At the r2SCAN+U level, O5 Ta1 W1(11-1) in No. 15 (terminated by half a plane of W over O) shows a filled surface states above valence top of 0.57 eV and a tensile surface stress averaged over directions of -0.4 N/m.

According to r²SCAN, Ga4 O8 Ti1(20-1) in No. 12 (terminated by O over Ga) has a filled surface states above valence top of 0.85 eV and a tensile surface stress averaged over directions of 1.5 N/m.

According to r²SCAN, the (121) surface of Mg2GeS4 in Pnma (ending in S over 2 S) has a filled surface states above valence top of 0.51 eV and a tensile surface stress averaged over directions of 0.6 N/m.

At the r²SCAN level, Ag1 F8 La2(010) in No. 12 (terminated by F over La) shows a filled surface states above valence top of 0.23 eV and a tensile surface stress averaged over directions of 0.9 N/m.

At the r²SCAN level, Ge1 Li4 O4(110) in No. 63 (terminated by Li over 2 Li) shows a filled surface states above valence top of 0.11 eV, an empty surface states below conduction bottom of 0.40 eV and a tensile surface stress averaged over directions of 0.4 N/m.

At the r²SCAN level, F3 Tl1(031) in No. 62 (terminated by Tl over 2 F) shows a filled surface states above valence top of 0.30 eV and a tensile surface stress averaged over directions of 0.1 N/m.

According to r²SCAN, F1 La1 Mo1 O4(001) in No. 12 (terminated by O over Mo) has a filled surface states above valence top of 0.20 eV and a tensile surface stress averaged over directions of 0.6 N/m.

According to r²SCAN, Ba1 Ga1 O7 Y1 Zn3(10-10) in No. 186 (terminated by half a plane of O over BaYZn) has a filled surface states above valence top of 0.78 eV, an empty surface states below conduction bottom of 0.31 eV and a tensile surface stress averaged over directions of 0.1 N/m.